Calculated properties

Formula & Space group & System & Theory & Remark & Result & experimental value \\
\hline
HgAl2S4 & Fd-3m & - & r2SCAN meta-GGA & - & mass density 4.64 g/cm3; decomposition energy (negative if stable) 19 meV per atom; E$_{coh}$ 3.74 eV per atom & density = 4.68 g/cm³ (spinel, metastable high-pressure phase, X-ray density) \\
tetragonal CuInSe$_{2}$(110) with a cubic CdS(110) overlayer & - & - & HSE06 hybrid DFT & this method missed its lab check & conduction-band edge of the film above that of the substrate 0.15 eV & the interface of CdS with CuInSe2: conduction band offset = 0 eV (in size, film, Cu-poor polycrystalline CuInSe2, chemical-bath CdS, S/Se intermixed interface, inverse photoemission and photoemission) \\
SmNiGa2 & Cmmm & - & r2SCAN meta-GGA & - & 4p orbital population per Ga atom (occupied states) 2.3; occupied Ga 4p band center relative to the Fermi level -2.65 eV & - \\
B$_{8}$O & Cm, No. 8 & electrons & HSE06 + SOC & - & maximum power factor divided by relaxation time at 300 K 12 ×10¹⁰ W/(m K² s); maximum power factor divided by relaxation time at 600 K 26 ×10¹⁰ W/(m K² s); maximum power factor divided by relaxation time at 900 K 37 ×10¹⁰ W/(m K² s) & - \\
Re$_{2}$MgSr$_{4}$O$_{12}$ & R$\bar{3}$m, No. 166 & - & r2SCAN meta-GGA & - & electron effective mass m$_{n}$* (density of states) 5.9 m0; effective density of states in the conduction band at 300 K 3.6e+20 cm⁻³; energy offset of the second conduction band from the first 0.09 eV; hole mass 3.3 m0; DOS effective mass m*$_{DOS}$ (holes) 5.2 m0; effective density of states for holes at T = 300 K 2.9e+20 cm⁻³ & - \\
AgNpBr5 & C2/c & - & r2SCAN+U & - & ΔE$_{hull}$ 29 meV per atom; mass density 4.86 g/cm3 & - \\
AgAl & Amm2 & - & r2SCAN meta-GGA & - & DOS within ~0.2 eV of E$_{F}$ 0.226 states/eV per atom & - \\
Bi3AsTe3 & P21/m & holes & r2SCAN + SOC & The undoped crystal's own electrons and holes change the coefficient by 10 μV/K or more up to 10²⁰ per cm³ at 300 K, up to 10²¹ at 600 K and up to 10²¹ at 900 K, and the second set's often at heavier doping and lower temperature too. Those values, of which some even have their sign reversed, hang on the overlap, and on giving electrons and holes the same relaxation time. r2SCAN can close a real gap. HSE06 gives these bands no gap & absolute Seebeck coefficient S(T = 600 K) at doping level N = 1e+18 cm⁻³ -96 μV K⁻¹; absolute Seebeck coefficient S(T = 600 K) at doping level N = 1e+19 cm⁻³ -94 μV K⁻¹; absolute Seebeck coefficient S(T = 600 K) at doping level N = 1e+20 cm⁻³ -69 μV K⁻¹; absolute Seebeck coefficient S(T = 600 K) at doping level N = 1e+21 cm⁻³ 81 μV K⁻¹ & - \\
Mg$_{2}$Ca$_{6}$N & Fm$\bar{3}$m, No. 225 & - & r2SCAN meta-GGA & - & L* value 78; color coordinate a* 1; b* coordinate in CIELAB colour space 5; CIELAB chroma C* 5 & - \\
Al$_{3}$CrLa$_{2}$ & P6$_{3}$/mmc, No. 194 & - & vdW-DF2 & - & DOS within ~0.4 eV of E$_{F}$ 0.759 states/eV per atom; spin polarization near the Fermi level -6.59 %; largest local magnetic moment (spin contribution) 2.760 μB & - \\
Ba4AgZr3O12 & Im-3m & - & r2SCAN meta-GGA & - & unscreened plasma frequency 2.43 eV; square root of the mean-square Fermi velocity 4.35 ×10⁵ m/s; product of resistivity and mean free path 38.9 ×10⁻¹⁶ Ω m² & - \\
HfEr$_{2}$K$_{2}$Se$_{6}$ & C2/m, No. 12 & - & r2SCAN+rVV10 & - & CBM effective mass 0.61 m0 & - \\
MgInGaTe4 & I-4 & electrons & r2SCAN + SOC & - & peak relaxation-time-normalized power factor at 300 K with S at least 100 μV K⁻¹ in absolute value 11 ×10¹⁰ W/(m K² s) & - \\
Fe$_{2}$LaSr$_{3}$O$_{8}$ & Amm2, No. 38 & - & r2SCAN+U & - & ΔE$_{f}$ -2.71 eV per atom & - \\
(131) Ti$_{3}$Zn$_{2}$O$_{8}$ surface & Cmce, No. 64 & - & r2SCAN meta-GGA & perhaps lowered by a distortion & surface formation energy 0.83 J/m^2 & - \\
TiZrTe$_{3}$ & P$\bar{1}$, No. 2 & - & r2SCAN meta-GGA & - & DOS within ~0.4 eV of E$_{F}$ 0.631 states/eV per atom & - \\